Calculated properties

Eu2CN2Cl2 in C2/m | DFT (r2SCAN) | Eu RMS displacement per axis at 0 K 0.038 angstrom | C RMS displacement per axis at 0 K 0.058 angstrom | N RMS displacement per axis at 0 K 0.064 angstrom | Cl RMS displacement per axis at 0 K 0.059 angstrom
PuBiRb2Se4 in P2/m | r2SCAN+rVV10 | per-atom electron population of the occupied Rb(4p) states 6.0 | rubidium 4p band centre (filled states only, valence band top at zero) -11.38 eV | per-atom electron population of the occupied Bi(6s) states 2.0 | bismuth 6s band centre (filled states only, valence band top at zero) -10.52 eV | per-atom electron population of the occupied Bi(6p) states 2.2 | per-atom electron population of the occupied Pu(6d) states 2.0